orthorhombic CsCoCrF6 (Imma)
functional: r2SCAN+U
unit cell volume (Z = 4): 559.1 Å³

cubic Al4SbAs3 (P-43m)
functional: PET-OMAD-S+D3(BJ) (machine-learned potential)
unit cell volume: 189.3 Å³
number of formula units Z: 1
volume per atom: 23.66 Å³

tetragonal Sr2CrMoO6 (I4/m)
functional: r2SCAN+U
volume of the conventional unit cell (20 atoms): 241.2 Å³

monoclinic Ca3SnV4(PO4)8 (Cm)
functional: r2SCAN+U
unit cell volume (Z = 2): 1167 Å³

ZrBr (P3m1)
functional: r2SCAN+rVV10
volume of the unit cell: 196.9 Å³
number of atoms in the cell: 8
volume per atom: 24.61 Å³

rhombohedral Al54AsN53 (R3)
functional: r2SCAN
unit cell volume (hexagonal axes, 324 atoms): 3425 Å³
volume per atom: 10.57 Å³

orthorhombic HfTi2Pd4Sb4 (Ama2)
functional: PET-OMat-S (machine-learned potential)
unit cell volume: 972.1 Å³
number of formula units Z: 4

α-BeCl2 (Ibam)
functional: PBE+D3(BJ)
conventional cell volume (Z = 4): 265.2 Å³
volume per atom: 22.10 Å³

orthorhombic BaCdZnF6 (Cmcm)
functional: r2SCAN
unit cell volume (Z = 4): 502.6 Å³

hexagonal BaHgPbSe3 (P-6)
functional: PET-OMat-S (machine-learned potential)
conventional cell volume: 254.1 Å³
number of atoms in the cell: 6
volume per atom: 42.36 Å³

tetragonal Hf2TiSi2 (P4/mbm)
functional: HSE06
volume of the conventional unit cell: 171.2 Å³
number of formula units Z: 2

rhombohedral NaTbSe2 (R-3m)
functional: MACE-MPA-0 (machine-learned potential)
conventional cell volume (hexagonal axes): 316.9 Å³
number of atoms in the cell: 12

SnGe3 (P-4m2)
functional: PET-OMAD-S (machine-learned potential)
unit cell volume: 102.5 Å³
number of formula units Z: 1
volume per atom: 25.63 Å³

orthorhombic ZrScRu (Pmmm)
functional: r2SCAN
volume of the conventional unit cell (Z = 4): 230.0 Å³

orthorhombic AgAl3 (Pmmm)
functional: SCAN
unit cell volume (4 atoms): 65.08 Å³
volume per atom: 16.27 Å³

Na3LuBi2Te6 (C2/m)
functional: r2SCAN+rVV10
unit-cell volume: 758.2 Å³
number of atoms in the cell: 24

tetragonal YMgSi2 (I41/amd)
functional: r2SCAN
conventional cell volume (32 atoms): 632.0 Å³

orthorhombic HfTiGe2Si2 (F222)
functional: PBEsol
volume of the unit cell: 374.3 Å³
number of formula units Z: 4
volume per atom: 15.60 Å³

Sc4Mg5Pd2 (P2/m)
functional: r2SCAN
unit cell volume: 243.6 Å³
number of formula units Z: 1

monoclinic MnVF4 (P2/m)
functional: r2SCAN+U
conventional cell volume: 314.2 Å³
number of formula units Z: 4
volume per atom: 13.09 Å³

cubic ZrLi (Pm-3m)
functional: PBEsol
volume of the conventional unit cell (2 atoms): 36.65 Å³

tetragonal HoZnSbO (P4/nmm)
functional: r2SCAN
volume of the conventional unit cell (8 atoms): 154.1 Å³

trigonal V5Mn4Al2Si (P-3m1)
functional: r2SCAN
unit cell volume: 157.8 Å³
number of atoms in the cell: 12

tetragonal Sr2Ca2As2S (I4/mmm)
functional: PET-OMat-S (machine-learned potential)
unit cell volume: 428.0 Å³
number of formula units Z: 2

tetragonal BaC2 (I4/mmm)
functional: MS2
unit cell volume (Z = 2): 137.3 Å³
volume per atom: 22.88 Å³

monoclinic CuGaTeSe (Cc)
functional: r2SCANh
cell volume V (Z = 4): 390.2 Å³

monoclinic RbO3 (P21)
functional: HSE06
remark: doubtful: it relaxed to a cell whose proportions differ from the given one's by over 8%
unit-cell volume: 144.4 Å³
number of atoms in the cell: 8

orthorhombic AgF2 (Pbca)
functional: PBE
volume of the unit cell (12 atoms): 184.4 Å³
volume per atom: 15.37 Å³

monoclinic CsBa2Br5 (P21/c)
functional: r2SCAN+rVV10
unit cell volume: 1176 Å³
number of formula units Z: 4

monoclinic NaYAs2O7 (C2)
functional: PET-OMAD-S (machine-learned potential)
cell volume V: 322.6 Å³
number of atoms in the cell: 22

trigonal Ca9As3N2 (P-3m1)
functional: r2SCAN
unit cell volume: 324.4 Å³
number of formula units Z: 1

rhombohedral CdTi2Si (R-3m)
functional: PBEsol
cell volume V (hexagonal axes, 12 atoms): 216.2 Å³